Simulation summary

1. KCsTe (No. 216): r²SCAN+D3(BJ) unit cell volume (12 atoms) 625.2 Å³
2. CoFeZr (No. 74): r2SCAN unit cell volume 173.2 Å³, number of formula units Z 4, volume per atom 14.43 Å³
3. KVO3 (Pbcm): r²SCAN+U unit cell volume (Z = 4) 313.4 Å³
4. ZnLiKTe₂ (No. 119): r2SCAN unit cell volume 287.0 Å³, number of formula units Z 2
5. Hg4SSeTe2 (Cm): PBEsol unit cell volume 493.4 Å³, number of atoms in the cell 16
6. Ti2Co2Pd (P4/mbm): PET-OMat-S (machine-learned potential) unit cell volume 135.7 Å³, number of formula units Z 2, volume per atom 13.57 Å³
7. CoLa₂Ba (No. 166): PET-OMat-S (machine-learned potential) unit cell volume (hexagonal axes) 451.0 Å³, number of formula units Z 3, volume per atom 37.59 Å³
8. GaB₇N₈ (No. 44): GFN1-xTB (tight binding) unit cell volume (Z = 2) 335.7 Å³, volume per atom 10.49 Å³
9. Co₇Ge₂Si₂ (No. 156): PET-OMat-S (machine-learned potential) unit cell volume 131.3 Å³, number of atoms in the cell 11, volume per atom 11.94 Å³
10. W₂BiSmO₉ (No. 62): HSE06 unit cell volume 738.4 Å³, number of formula units Z 4, volume per atom 14.20 Å³
11. HfYYbLaSe₆ (No. 146): r2SCAN unit cell volume (hexagonal axes, 30 atoms) 854.1 Å³
12. YC₂O₆ (No. 122): r2SCAN unit cell volume 415.4 Å³, number of formula units Z 4, volume per atom 11.54 Å³
13. Au₄BaRb₂ (No. 71): r2SCAN unit cell volume (Z = 2) 456.1 Å³
14. Li₂SiO₃ (No. 36): rigid-ion Morse (force field) unit cell volume (Z = 4) 240.5 Å³, volume per atom 10.02 Å³
15. CsH₃As₄O₁₂ (No. 1): r2SCAN unit cell volume (Z = 1) 268.8 Å³, volume per atom 13.44 Å³
16. Pu (P63/m): LDA (remark: doubtful) unit cell volume 145.9 Å³, number of atoms in the cell 8
17. cubic Laves phase Al₂Ca: PET-OMat-S (machine-learned potential) unit cell volume 515.3 Å³, number of formula units Z 8
18. Ge₃Ga₂Te₆ (No. 160): LDA unit cell volume (hexagonal axes) 856.5 Å³, number of atoms in the cell 33, volume per atom 25.95 Å³
19. CdS (No. 186): SevenNet-l3i5 (machine-learned potential) unit cell volume (Z = 4) 209.8 Å³, volume per atom 26.22 Å³
20. Pt₄S₃O (No. 121): r2SCAN unit cell volume (16 atoms) 273.0 Å³, volume per atom 17.06 Å³
21. Al₂Ga₃InP₃Sb₂As (No. 1): PBEsol unit cell volume 288.9 Å³, number of formula units Z 1, volume per atom 24.08 Å³
22. IrPtSn4 (P4/mmm): TM unit cell volume 129.6 Å³, number of atoms in the cell 6, volume per atom 21.60 Å³
23. ordered Mg₀.₂Zn₀.₈O (No. 8): SevenNet-0 (machine-learned potential) unit cell volume (20 atoms) 247.8 Å³, volume per atom 12.39 Å³
24. PbHfSr₂O₆ (No. 225): PBE unit cell volume (40 atoms) 596.2 Å³
25. CaSr₂AsN (No. 74): r²SCAN+rVV10 unit cell volume (Z = 4) 486.0 Å³
26. InY₇O₁₂ (No. 6): r2SCAN unit cell volume 255.4 Å³, number of atoms in the cell 20
27. Ni₃Co₄B₃ (No. 186): r2SCAN unit cell volume (Z = 2) 179.4 Å³
28. Ga₃FeV₁₂ (No. 47): r2SCAN unit cell volume (16 atoms) 211.0 Å³
29. MnBaGe (No. 129): CHGNet 0.3.0 (machine-learned potential) unit cell volume (Z = 2) 183.2 Å³
30. InSBr (No. 12): r²SCAN+rVV10 unit cell volume (Z = 4) 341.6 Å³
31. VSi₁₅N₃₂ (No. 148): r2SCAN unit cell volume (hexagonal axes) 1067 Å³, number of atoms in the cell 144
32. TaW2MoS8 (P3m1): PBE+D3(BJ) unit cell volume (Z = 1) 212.3 Å³